DFT results

Within PET-OMat-S (machine-learned potential), Sc5AlN6 (P31m) is found to have a volume of the conventional unit cell of 156.7 Å³ and a number of atoms in the cell of 12.
SnO2 (No. 61) was studied in rigid-ion Morse (force field), where its volume of the conventional unit cell (Z = 8) equals 298.3 Å³ and its volume per atom equals 12.43 Å³.